First-principles data

| crystal | space group | case | lab value | theory | result |
|---|---|---|---|---|---|
| V2PSe2 | R-3m | on the lattice of Ti2PSe2 | - | PBEsol+DMFT | linear specific heat coefficient γ 19.745 mJ/(mol K²) |
| V<sub>4</sub>N<sub>3</sub> | Fmmm | - | - | PBEsol+DMFT | linear specific heat coefficient γ 16.275 mJ/(mol K²) |
| Fe<sub>10</sub>ZnAl<sub>5</sub> | I422 | - | - | r2SCAN meta-GGA | ΔE<sub>hull</sub> 148 meV atom⁻¹; crystal binding energy relative to isolated atoms 4.20 eV atom⁻¹; N(E<sub>F</sub>) 0.33 per eV per atom; unrenormalised electronic heat capacity coefficient 12.3 mJ/(mol K²); crystal density 6.22 g/cm3 |
| La<sub>6</sub>YMg<sub>5</sub> | Cmmm | - | - | r2SCAN meta-GGA | ΔE<sub>hull</sub> 35 meV atom⁻¹; crystal binding energy relative to isolated atoms 3.09 eV atom⁻¹; N(E<sub>F</sub>) 1.04 per eV per atom; unrenormalised electronic heat capacity coefficient 29.4 mJ/(mol K²); crystal density 4.49 g/cm3 |
| Sc<sub>2</sub>MgGa<sub>3</sub> | Fmmm | - | - | r2SCAN meta-GGA | ΔE<sub>hull</sub> 52 meV atom⁻¹; crystal binding energy relative to isolated atoms 3.56 eV atom⁻¹; N(E<sub>F</sub>) 0.46 per eV per atom; unrenormalised electronic heat capacity coefficient 6.48 mJ/(mol K²); crystal density 4.85 g/cm3 |
| BaMgIrAl<sub>2</sub> | P4/mmm | - | - | r2SCAN meta-GGA | ΔE<sub>hull</sub> 23 meV atom⁻¹; crystal binding energy relative to isolated atoms 4.16 eV atom⁻¹; N(E<sub>F</sub>) 0.33 per eV per atom; unrenormalised electronic heat capacity coefficient 3.85 mJ/(mol K²); crystal density 5.71 g/cm3; energy of formation including the spin-orbit interaction -0.537 eV atom⁻¹ |
| LiRh<sub>4</sub>ZnGa<sub>2</sub> | P4/mmm | - | - | PBEsol+DMFT | linear specific heat coefficient γ 7.968 mJ/(mol K²) |
| R-niobium pentoxide (Nb2O5) | - | - | Nb2O5 (phase not stated): heat capacity 136 J/(mol K) (300 K, crystalline, heated to 1050 C beforehand) | r2SCAN, harmonic, at constant volume | constant-volume heat capacity at 298 K (r2SCAN, harmonic approximation) 130.9 J/(mol K) |
| TiTaMoAl | F-43m | - | - | PBEsol+DMFT | linear specific heat coefficient γ 1.516 mJ/(mol K²) |
| Ni<sub>2</sub>As | P4/nmm | - | - | r2SCAN meta-GGA | ΔE<sub>hull</sub> 43 meV atom⁻¹; crystal binding energy relative to isolated atoms 4.27 eV atom⁻¹; N(E<sub>F</sub>) 0.90 per eV per atom; unrenormalised electronic heat capacity coefficient 6.36 mJ/(mol K²); crystal density 8.61 g/cm3 |
| ScRuAs | P-62m | - | - | r2SCAN meta-GGA | ΔE<sub>hull</sub> 0.0 meV atom⁻¹; crystal binding energy relative to isolated atoms 5.46 eV atom⁻¹; N(E<sub>F</sub>) 0.31 per eV per atom; unrenormalised electronic heat capacity coefficient 2.22 mJ/(mol K²); crystal density 7.57 g/cm3 |
| LiCuAu<sub>2</sub> | P4/mmm | - | - | r2SCAN meta-GGA | ΔE<sub>hull</sub> 0.0 meV atom⁻¹; crystal binding energy relative to isolated atoms 3.40 eV atom⁻¹; N(E<sub>F</sub>) 0.25 per eV per atom; unrenormalised electronic heat capacity coefficient 2.32 mJ/(mol K²); crystal density 13.29 g/cm3; energy of formation including the spin-orbit interaction -0.328 eV atom⁻¹ |
| BaTaO<sub>3</sub> | Pm-3m | - | - | DFT (PBEsol) | linear CTE α<sub>avg</sub> (300 K) 6.142 ppm/K; average Grüneisen parameter at 300 K 1.446; heat capacity C<sub>p</sub> at 300 K 103.00 J/(mol K); standard entropy at 298.15 K 115.65 J/(mol K) |
| LaRhSbO<sub>6</sub> | P312 | - | - | r2SCAN meta-GGA | lattice vibrational entropy at 50 K 14.4 J/(mol K); lattice vibrational entropy at 100 K 47.7 J/(mol K); lattice vibrational entropy at 200 K 117.9 J/(mol K); lattice vibrational entropy at 298 K 179.1 J/(mol K); lattice vibrational entropy at 600 K 313.2 J/(mol K); lattice vibrational entropy at 1000 K 422.1 J/(mol K) |
| Gd<sub>5</sub>As<sub>2</sub>O<sub>10</sub>I | C2/m | - | - | r2SCAN meta-GGA | lattice vibrational entropy at 50 K 43 J/(mol K); lattice vibrational entropy at 100 K 139 J/(mol K); lattice vibrational entropy at 200 K 315 J/(mol K); lattice vibrational entropy at 298 K 452 J/(mol K); lattice vibrational entropy at 600 K 734 J/(mol K); lattice vibrational entropy at 1000 K 956 J/(mol K) |
| Mg<sub>3</sub>Zn<sub>2</sub>Ga<sub>4</sub> | C2/m | - | - | r2SCAN meta-GGA | ΔE<sub>hull</sub> 35 meV atom⁻¹; crystal binding energy relative to isolated atoms 2.28 eV atom⁻¹; N(E<sub>F</sub>) 0.25 per eV per atom; unrenormalised electronic heat capacity coefficient 5.40 mJ/(mol K²); crystal density 4.97 g/cm3 |
| DyPtAs | P6<sub>3</sub>/mmc | - | - | r2SCAN meta-GGA | lattice vibrational entropy at 50 K 21.3 J/(mol K); lattice vibrational entropy at 100 K 54.3 J/(mol K); lattice vibrational entropy at 200 K 99.0 J/(mol K); lattice vibrational entropy at 298 K 127.2 J/(mol K); lattice vibrational entropy at 600 K 178.5 J/(mol K); lattice vibrational entropy at 1000 K 216.6 J/(mol K) |
| Sr(OH)<sub>2</sub>·H<sub>2</sub>O | Pmc2<sub>1</sub> | - | - | r2SCAN+rVV10 | constant-volume heat capacity at 50 K 18.4 J/(mol K); constant-volume heat capacity at 100 K 50.4 J/(mol K); constant-volume heat capacity at 200 K 90.4 J/(mol K); constant-volume heat capacity at 298 K 112.8 J/(mol K); constant-volume heat capacity at 600 K 144.8 J/(mol K); constant-volume heat capacity at 1000 K 162.4 J/(mol K) |
| C<sub>14</sub>H<sub>14</sub>CdN<sub>4</sub>S<sub>2</sub> | P2<sub>1</sub>/c | - | - | r2SCAN+rVV10 | constant-volume heat capacity at 50 K 112 J/(mol K); constant-volume heat capacity at 100 K 192 J/(mol K); constant-volume heat capacity at 200 K 284 J/(mol K); constant-volume heat capacity at 298 K 364 J/(mol K); constant-volume heat capacity at 600 K 556 J/(mol K); constant-volume heat capacity at 1000 K 686 J/(mol K) |
| In<sub>3</sub>Se | Imma | - | - | r2SCAN+rVV10 | ΔE<sub>hull</sub> 72 meV atom⁻¹; crystal binding energy relative to isolated atoms 2.92 eV atom⁻¹; N(E<sub>F</sub>) 0.39 per eV per atom; unrenormalised electronic heat capacity coefficient 3.68 mJ/(mol K²); crystal density 6.65 g/cm3 |
| NbSnPtS<sub>6</sub> | P3m1 | - | - | PBEsol+DMFT | linear specific heat coefficient γ 7.560 mJ/(mol K²) |
| BaAg<sub>7</sub>F<sub>12</sub> | Im-3 | - | - | r2SCAN meta-GGA | ΔE<sub>hull</sub> 22 meV atom⁻¹; crystal binding energy relative to isolated atoms 3.31 eV atom⁻¹; N(E<sub>F</sub>) 0.46 per eV per atom; unrenormalised electronic heat capacity coefficient 21.6 mJ/(mol K²); crystal density 6.04 g/cm3 |
| Y<sub>3</sub>Au<sub>3</sub>Zn<sub>8</sub> | C2/m | - | - | r2SCAN meta-GGA | ΔE<sub>hull</sub> 4 meV atom⁻¹; crystal binding energy relative to isolated atoms 2.99 eV atom⁻¹; N(E<sub>F</sub>) 0.46 per eV per atom; unrenormalised electronic heat capacity coefficient 15.1 mJ/(mol K²); crystal density 9.05 g/cm3; energy of formation including the spin-orbit interaction -0.549 eV atom⁻¹ |
| Rb<sub>2</sub>Pu<sub>2</sub>Br<sub>7</sub> | Cmmm | - | - | r2SCAN+rVV10 | ΔE<sub>hull</sub> 33 meV atom⁻¹; crystal binding energy relative to isolated atoms 3.70 eV atom⁻¹; N(E<sub>F</sub>) 0.78 per eV per atom; unrenormalised electronic heat capacity coefficient 20.2 mJ/(mol K²); crystal density 5.09 g/cm3; energy of formation including the spin-orbit interaction -1.892 eV atom⁻¹ |